AuAgBaSe$_2$ (space group Cmme) by HSE06 with spin–orbit coupling -> σ$_a$/τ (undoped, 600 K) 3.3e-05 ×10¹⁸ per Ω m s, σ$_a$/τ (undoped, 900 K) 0.0036 ×10¹⁸ per Ω m s, conductivity-to-relaxation-time ratio (undoped, b direction, 600 K) 4.4e-05 ×10¹⁸ per Ω m s, conductivity-to-relaxation-time ratio (undoped, b direction, 900 K) 0.0048 ×10¹⁸ per Ω m s, intrinsic electrical conductivity in the c direction divided by the relaxation time at 600 K 1.5e-05 ×10¹⁸ per Ω m s, intrinsic electrical conductivity in the c direction divided by the relaxation time at 900 K 0.0017 ×10¹⁸ per Ω m s
rhombohedral BiAgSe$_2$ by r2SCAN with spin–orbit coupling (remark: The undoped crystal's own electrons and holes change the coefficient by 10 μV/K or more up to 10¹⁸ per cm³ at 300 K, up to 10¹⁹ at 600 K and up to 10²⁰ at 900 K, and the second set's often at heavier doping and lower temperature too. Those values hang on the gap, and on giving electrons and holes the same relaxation time. r2SCAN usually makes a gap too narrow. HSE06 gives these bands a gap of 0.38 eV) -> σ$_a$/τ (undoped, 300 K) 0.049 ×10¹⁸ per Ω m s, σ$_a$/τ (undoped, 600 K) 1.5 ×10¹⁸ per Ω m s, σ$_a$/τ (undoped, 900 K) 5.8 ×10¹⁸ per Ω m s, intrinsic electrical conductivity in the c direction divided by the relaxation time at 300 K 0.024 ×10¹⁸ per Ω m s, intrinsic electrical conductivity in the c direction divided by the relaxation time at 600 K 0.71 ×10¹⁸ per Ω m s, intrinsic electrical conductivity in the c direction divided by the relaxation time at 900 K 3.1 ×10¹⁸ per Ω m s
AlHg$_2$CuSe$_4$ (space group I$\bar{4}$) by r2SCAN with spin–orbit coupling (remark: The undoped crystal's own electrons and holes change the coefficient by 10 μV/K or more up to 10¹⁸ per cm³ at 300 K, up to 10¹⁹ at 600 K and up to 10²⁰ at 900 K, and the second set's often at heavier doping and lower temperature too. Those values, of which some even have their sign reversed, hang on the gap, and on giving electrons and holes the same relaxation time. r2SCAN usually makes a gap too narrow. HSE06 gives these bands a gap of 0.82 eV) -> σ/τ at zero doping and T = 300 K 0.088 ×10¹⁸ per Ω m s, σ/τ at zero doping and T = 600 K 0.75 ×10¹⁸ per Ω m s, σ/τ at zero doping and T = 900 K 1.9 ×10¹⁸ per Ω m s
IrYSi$_3$ (space group I4mm) by r2SCAN with spin–orbit coupling (remark: The undoped crystal's own electrons and holes change the coefficient by 10 μV/K or more up to 10²¹ per cm³ at 300 K, up to 10²¹ at 600 K and up to 10²¹ at 900 K, and the second set's often at heavier doping and lower temperature too. Those values hang on the overlap, and on giving electrons and holes the same relaxation time. HSE06 gives these bands no gap) -> σ$_a$/τ (undoped, 300 K) 330 ×10¹⁸ per Ω m s, σ$_a$/τ (undoped, 600 K) 340 ×10¹⁸ per Ω m s, σ$_a$/τ (undoped, 900 K) 340 ×10¹⁸ per Ω m s, intrinsic electrical conductivity in the c direction divided by the relaxation time at 300 K 340 ×10¹⁸ per Ω m s, intrinsic electrical conductivity in the c direction divided by the relaxation time at 600 K 340 ×10¹⁸ per Ω m s, intrinsic electrical conductivity in the c direction divided by the relaxation time at 900 K 340 ×10¹⁸ per Ω m s
ScSe$_2$ (space group C2/m) by r2SCAN with spin–orbit coupling (remark: The undoped crystal's own electrons and holes change the coefficient by 10 μV/K or more up to 10¹⁸ per cm³ at 900 K, and the second set's often at heavier doping and lower temperature too. Those values hang on the gap, and on giving electrons and holes the same relaxation time. r2SCAN usually makes a gap too narrow. HSE06 gives these bands a gap of 1.90 eV) -> σ/τ at zero doping and T = 900 K 0.0038 ×10¹⁸ per Ω m s
PdSi$_3$P$_2$ (space group P1) by r2SCAN with spin–orbit coupling (remark: The undoped crystal's own electrons and holes change the coefficient by 10 μV/K or more up to 10¹⁸ per cm³ at 300 K, up to 10¹⁹ at 600 K and up to 10²⁰ at 900 K, and the second set's often at heavier doping and lower temperature too. Those values, of which some even have their sign reversed, hang on the gap, and on giving electrons and holes the same relaxation time. r2SCAN usually makes a gap too narrow. HSE06 gives these bands a gap of 0.35 eV) -> σ/τ at zero doping and T = 300 K 0.20 ×10¹⁸ per Ω m s, σ/τ at zero doping and T = 600 K 1.6 ×10¹⁸ per Ω m s, σ/τ at zero doping and T = 900 K 4.3 ×10¹⁸ per Ω m s
3R-ZrCl$_2$ (space group R3m) by HSE06 with spin–orbit coupling -> σ/τ at zero doping and T = 900 K 0.0046 ×10¹⁸ per Ω m s
SnZnLa (space group P6$_3$/mmc) by r2SCAN with spin–orbit coupling (remark: The undoped crystal's own electrons and holes change the coefficient by 10 μV/K or more up to 10²⁰ per cm³ at 300 K, up to 10²¹ at 600 K and up to 10²¹ at 900 K, and the second set's often at heavier doping and lower temperature too. Those values, of which some even have their sign reversed, hang on the overlap, and on giving electrons and holes the same relaxation time. r2SCAN can close a real gap. HSE06 gives these bands no gap) -> σ$_a$/τ (undoped, 300 K) 60 ×10¹⁸ per Ω m s, σ$_a$/τ (undoped, 600 K) 61 ×10¹⁸ per Ω m s, σ$_a$/τ (undoped, 900 K) 63 ×10¹⁸ per Ω m s, intrinsic electrical conductivity in the c direction divided by the relaxation time at 300 K 32 ×10¹⁸ per Ω m s, intrinsic electrical conductivity in the c direction divided by the relaxation time at 600 K 32 ×10¹⁸ per Ω m s, intrinsic electrical conductivity in the c direction divided by the relaxation time at 900 K 32 ×10¹⁸ per Ω m s
InZnAsTe (space group R3m) by r2SCAN with spin–orbit coupling (remark: The undoped crystal's own electrons and holes change the coefficient by 10 μV/K or more up to 10¹⁸ per cm³ at 600 K and up to 10¹⁹ at 900 K, and the second set's often at heavier doping and lower temperature too. Those values hang on the gap, and on giving electrons and holes the same relaxation time. r2SCAN usually makes a gap too narrow. HSE06 gives these bands a gap of 0.81 eV) -> σ$_a$/τ (undoped, 300 K) 7.4e-05 ×10¹⁸ per Ω m s, σ$_a$/τ (undoped, 600 K) 0.026 ×10¹⁸ per Ω m s, σ$_a$/τ (undoped, 900 K) 0.23 ×10¹⁸ per Ω m s, intrinsic electrical conductivity in the c direction divided by the relaxation time at 300 K 6.2e-05 ×10¹⁸ per Ω m s, intrinsic electrical conductivity in the c direction divided by the relaxation time at 600 K 0.021 ×10¹⁸ per Ω m s, intrinsic electrical conductivity in the c direction divided by the relaxation time at 900 K 0.18 ×10¹⁸ per Ω m s
ZnKAs (space group P6$_3$/mmc) by HSE06 with spin–orbit coupling -> σ$_a$/τ (undoped, 600 K) 5.3e-05 ×10¹⁸ per Ω m s, σ$_a$/τ (undoped, 900 K) 0.0043 ×10¹⁸ per Ω m s, intrinsic electrical conductivity in the c direction divided by the relaxation time at 600 K 1.4e-05 ×10¹⁸ per Ω m s, intrinsic electrical conductivity in the c direction divided by the relaxation time at 900 K 0.0012 ×10¹⁸ per Ω m s
BiLuO$_4$ (space group P2/c) by r2SCAN with spin–orbit coupling (remark: The undoped crystal's own electrons and holes change the coefficient by 10 μV/K or more up to 10¹⁹ per cm³ at 900 K, and the second set's often at heavier doping and lower temperature too. Those values, of which some even have their sign reversed, hang on the gap, and on giving electrons and holes the same relaxation time. r2SCAN usually makes a gap too narrow. HSE06 gives these bands a gap of 2.06 eV) -> σ/τ at zero doping and T = 600 K 0.0012 ×10¹⁸ per Ω m s, σ/τ at zero doping and T = 900 K 0.046 ×10¹⁸ per Ω m s
Sb$_2$SiTe$_4$ (space group R$\bar{3}$m) by HSE06 with spin–orbit coupling -> σ/τ at zero doping and T = 600 K 0.75 ×10¹⁸ per Ω m s, σ/τ at zero doping and T = 900 K 3.1 ×10¹⁸ per Ω m s
RuSi$_2$ (space group Cmce) by r2SCAN with spin–orbit coupling (remark: The undoped crystal's own electrons and holes change the coefficient by 10 μV/K or more up to 10¹⁸ per cm³ at 900 K, and the second set's often at heavier doping and lower temperature too. Those values hang on the gap, and on giving electrons and holes the same relaxation time. HSE06 gives these bands a gap of 1.13 eV) -> σ/τ at zero doping and T = 600 K 0.0033 ×10¹⁸ per Ω m s, σ/τ at zero doping and T = 900 K 0.081 ×10¹⁸ per Ω m s
ZrLa$_2$S$_5$ (space group Pnma) by r2SCAN with spin–orbit coupling -> σ/τ at zero doping and T = 900 K 0.00067 ×10¹⁸ per Ω m s
Ag2SiSe3 (space group P21/c) by HSE06 with spin–orbit coupling -> relaxation-time-normalized electrical conductivity of the undoped crystal along its most conductive axis at 900 K 0.00028 ×10¹⁸ per Ω m s, intrinsic conductivity per relaxation time σ/τ at 900 K along the second most conductive axis 0.00023 ×10¹⁸ per Ω m s, σ$_3$/τ (undoped, 900 K) 0.00022 ×10¹⁸ per Ω m s
MgHgCd2Se4 (space group I-42m) by HSE06 with spin–orbit coupling -> σ$_a$/τ (undoped, 900 K) 0.00050 ×10¹⁸ per Ω m s, intrinsic electrical conductivity in the c direction divided by the relaxation time at 900 K 0.00049 ×10¹⁸ per Ω m s
Mo$_2$Ho$_2$C$_3$ (space group C2/m) by r2SCAN with spin–orbit coupling (remark: The undoped crystal's own electrons and holes change the coefficient by 10 μV/K or more up to 10²¹ per cm³ at 300 K, up to 10²¹ at 600 K and up to 10²¹ at 900 K, and the second set's often at heavier doping and lower temperature too. Those values, of which some even have their sign reversed, hang on the overlap, and on giving electrons and holes the same relaxation time. r2SCAN can close a real gap) -> σ/τ at zero doping and T = 300 K 170 ×10¹⁸ per Ω m s, σ/τ at zero doping and T = 600 K 170 ×10¹⁸ per Ω m s, σ/τ at zero doping and T = 900 K 180 ×10¹⁸ per Ω m s
E-phase NiTiSi by r2SCAN with spin–orbit coupling (remark: The undoped crystal's own electrons and holes change the coefficient by 10 μV/K or more up to 10²¹ per cm³ at 300 K, up to 10²¹ at 600 K and up to 10²¹ at 900 K, and the second set's often at heavier doping and lower temperature too. Those values, of which some even have their sign reversed, hang on the overlap, and on giving electrons and holes the same relaxation time. HSE06 gives these bands no gap) -> σ/τ at zero doping and T = 300 K 21 ×10¹⁸ per Ω m s, σ/τ at zero doping and T = 600 K 27 ×10¹⁸ per Ω m s, σ/τ at zero doping and T = 900 K 34 ×10¹⁸ per Ω m s
ZrCuTlS$_3$ (space group Cmcm) by r2SCAN with spin–orbit coupling (remark: The undoped crystal's own electrons and holes change the coefficient by 10 μV/K or more up to 10¹⁹ per cm³ at 900 K, and the second set's often at heavier doping and lower temperature too. Those values hang on the gap, and on giving electrons and holes the same relaxation time. r2SCAN usually makes a gap too narrow) -> σ/τ at zero doping and T = 600 K 0.0020 ×10¹⁸ per Ω m s, σ/τ at zero doping and T = 900 K 0.059 ×10¹⁸ per Ω m s
CuAg$_2$AsS$_4$ (space group I$\bar{4}$) by HSE06 with spin–orbit coupling -> σ/τ at zero doping and T = 900 K 0.0020 ×10¹⁸ per Ω m s
SnHgCu$_2$SeS$_3$ (space group Cm) by r2SCAN with spin–orbit coupling (remark: The undoped crystal's own electrons and holes change the coefficient by 10 μV/K or more up to 10¹⁹ per cm³ at 300 K, up to 10²⁰ at 600 K and up to 10²⁰ at 900 K, and the second set's often at heavier doping and lower temperature too. Those values, of which some even have their sign reversed, hang on the gap, and on giving electrons and holes the same relaxation time. r2SCAN usually makes a gap too narrow. HSE06 gives these bands a gap of 0.62 eV) -> σ/τ at zero doping and T = 300 K 0.55 ×10¹⁸ per Ω m s, σ/τ at zero doping and T = 600 K 1.8 ×10¹⁸ per Ω m s, σ/τ at zero doping and T = 900 K 3.7 ×10¹⁸ per Ω m s
Bi$_2$SrBa$_2$ (space group Cmc2$_1$) by r2SCAN with spin–orbit coupling (remark: The undoped crystal's own electrons and holes change the coefficient by 10 μV/K or more up to 10¹⁹ per cm³ at 900 K, and the second set's often at heavier doping and lower temperature too. Those values hang on the gap, and on giving electrons and holes the same relaxation time. r2SCAN usually makes a gap too narrow. HSE06 gives these bands a gap of 0.88 eV) -> σ$_a$/τ (undoped, 600 K) 0.0043 ×10¹⁸ per Ω m s, σ$_a$/τ (undoped, 900 K) 0.090 ×10¹⁸ per Ω m s, conductivity-to-relaxation-time ratio (undoped, b direction, 600 K) 0.00099 ×10¹⁸ per Ω m s, conductivity-to-relaxation-time ratio (undoped, b direction, 900 K) 0.022 ×10¹⁸ per Ω m s, intrinsic electrical conductivity in the c direction divided by the relaxation time at 600 K 0.0019 ×10¹⁸ per Ω m s, intrinsic electrical conductivity in the c direction divided by the relaxation time at 900 K 0.038 ×10¹⁸ per Ω m s
half-Heusler BiPdSc by r2SCAN with spin–orbit coupling (remark: The undoped crystal's own electrons and holes change the coefficient by 10 μV/K or more up to 10¹⁹ per cm³ at 300 K, up to 10²⁰ at 600 K and up to 10²⁰ at 900 K, and the second set's often at heavier doping and lower temperature too. Those values hang on the gap, and on giving electrons and holes the same relaxation time. HSE06 gives these bands a gap of 0.24 eV) -> σ/τ at zero doping and T = 300 K 0.18 ×10¹⁸ per Ω m s, σ/τ at zero doping and T = 600 K 2.1 ×10¹⁸ per Ω m s, σ/τ at zero doping and T = 900 K 6.1 ×10¹⁸ per Ω m s
TiBa$_2$Se$_3$S (space group Immm) by r2SCAN with spin–orbit coupling (remark: The undoped crystal's own electrons and holes change the coefficient by 10 μV/K or more up to 10²⁰ per cm³ at 300 K, up to 10²⁰ at 600 K and up to 10²¹ at 900 K, and the second set's often at heavier doping and lower temperature too. Those values, of which some even have their sign reversed, hang on the gap, and on giving electrons and holes the same relaxation time. r2SCAN usually makes a gap too narrow. HSE06 gives these bands a gap of 0.36 eV) -> intrinsic electrical conductivity in the c direction divided by the relaxation time at 300 K 0.36 ×10¹⁸ per Ω m s, intrinsic electrical conductivity in the c direction divided by the relaxation time at 600 K 1.1 ×10¹⁸ per Ω m s, intrinsic electrical conductivity in the c direction divided by the relaxation time at 900 K 1.8 ×10¹⁸ per Ω m s
La2Zn6Ge3 (space group P-62m) by HSE06 with spin–orbit coupling -> σ/τ at zero doping and T = 300 K 48 ×10¹⁸ per Ω m s, σ/τ at zero doping and T = 600 K 50 ×10¹⁸ per Ω m s, σ/τ at zero doping and T = 900 K 56 ×10¹⁸ per Ω m s
NiNbAs (space group Pnma) by r2SCAN with spin–orbit coupling (remark: The undoped crystal's own electrons and holes change the coefficient by 10 μV/K or more up to 10²¹ per cm³ at 300 K, up to 10²¹ at 600 K and up to 10²¹ at 900 K, and the second set's often at heavier doping and lower temperature too. Those values, of which some even have their sign reversed, hang on the overlap, and on giving electrons and holes the same relaxation time. r2SCAN can close a real gap. HSE06 gives these bands no gap) -> σ$_a$/τ (undoped, 300 K) 78 ×10¹⁸ per Ω m s, σ$_a$/τ (undoped, 600 K) 96 ×10¹⁸ per Ω m s, σ$_a$/τ (undoped, 900 K) 120 ×10¹⁸ per Ω m s, conductivity-to-relaxation-time ratio (undoped, b direction, 300 K) 70 ×10¹⁸ per Ω m s, conductivity-to-relaxation-time ratio (undoped, b direction, 600 K) 84 ×10¹⁸ per Ω m s, conductivity-to-relaxation-time ratio (undoped, b direction, 900 K) 99 ×10¹⁸ per Ω m s
Sn$_2$K$_2$S$_5$ (space group C2/c) by r2SCAN with spin–orbit coupling -> σ/τ at zero doping and T = 900 K 8.1e-05 ×10¹⁸ per Ω m s
tetragonal CsAuCl3 perovskite (space group I4/mmm) by HSE06 with spin–orbit coupling -> σ$_a$/τ (undoped, 600 K) 0.0033 ×10¹⁸ per Ω m s, σ$_a$/τ (undoped, 900 K) 0.11 ×10¹⁸ per Ω m s, intrinsic electrical conductivity in the c direction divided by the relaxation time at 600 K 0.00027 ×10¹⁸ per Ω m s, intrinsic electrical conductivity in the c direction divided by the relaxation time at 900 K 0.0088 ×10¹⁸ per Ω m s
CuYS$_2$ (space group P2$_1$2$_1$2$_1$) by r2SCAN with spin–orbit coupling (remark: The undoped crystal's own electrons and holes change the coefficient by 10 μV/K or more up to 10¹⁸ per cm³ at 900 K, and the second set's often at heavier doping and lower temperature too. Those values hang on the gap, and on giving electrons and holes the same relaxation time. r2SCAN usually makes a gap too narrow. HSE06 gives these bands a gap of 2.10 eV) -> σ/τ at zero doping and T = 900 K 0.0021 ×10¹⁸ per Ω m s
InAgBaSe$_3$ (space group P2$_1$/m) by HSE06 with spin–orbit coupling -> σ/τ at zero doping and T = 900 K 0.0016 ×10¹⁸ per Ω m s
BaP$_3$ (space group C2/m) by r2SCAN with spin–orbit coupling (remark: The undoped crystal's own electrons and holes change the coefficient by 10 μV/K or more up to 10¹⁸ per cm³ at 600 K and up to 10¹⁹ at 900 K, and the second set's often at heavier doping and lower temperature too. Those values, of which some even have their sign reversed, hang on the gap, and on giving electrons and holes the same relaxation time. r2SCAN usually makes a gap too narrow. HSE06 gives these bands a gap of 1.16 eV) -> relaxation-time-normalized electrical conductivity of the undoped crystal along its most conductive axis at 600 K 0.0085 ×10¹⁸ per Ω m s, relaxation-time-normalized electrical conductivity of the undoped crystal along its most conductive axis at 900 K 0.19 ×10¹⁸ per Ω m s, intrinsic conductivity per relaxation time σ/τ at 600 K along the second most conductive axis 0.0040 ×10¹⁸ per Ω m s, intrinsic conductivity per relaxation time σ/τ at 900 K along the second most conductive axis 0.093 ×10¹⁸ per Ω m s, σ$_3$/τ (undoped, 600 K) 0.0021 ×10¹⁸ per Ω m s, σ$_3$/τ (undoped, 900 K) 0.051 ×10¹⁸ per Ω m s
PbBaO$_3$ (space group Imma) by r2SCAN with spin–orbit coupling (remark: The undoped crystal's own electrons and holes change the coefficient by 10 μV/K or more up to 10¹⁸ per cm³ at 300 K, up to 10²⁰ at 600 K and up to 10²⁰ at 900 K, and the second set's often at heavier doping and lower temperature too. Those values, of which some even have their sign reversed, hang on the gap, and on giving electrons and holes the same relaxation time. r2SCAN usually makes a gap too narrow. HSE06 gives these bands a gap of 0.49 eV) -> σ$_a$/τ (undoped, 300 K) 0.023 ×10¹⁸ per Ω m s, σ$_a$/τ (undoped, 600 K) 0.78 ×10¹⁸ per Ω m s, σ$_a$/τ (undoped, 900 K) 3.2 ×10¹⁸ per Ω m s, conductivity-to-relaxation-time ratio (undoped, b direction, 300 K) 0.0086 ×10¹⁸ per Ω m s, conductivity-to-relaxation-time ratio (undoped, b direction, 600 K) 0.44 ×10¹⁸ per Ω m s, conductivity-to-relaxation-time ratio (undoped, b direction, 900 K) 2.1 ×10¹⁸ per Ω m s